Computed values

* Ag₈SeS₂ (C2/m): r²SCAN cell volume 434.3 Å³, number of formula units Z 2
* SrCuIn₅ (I4mm): r²SCAN volume of the unit cell (Z = 6) 1076 Å³